Simulation summary

According to DFT-PBEsol, AgAuHg2Te2I2 (Pmc2_1) (remark: doubtful: the cell and its end members may not have kept one structure) has an excess enthalpy over a mechanical mixture of Pmma AgHgTeI and Pmma AuHgTeI of -9.129 meV per atom.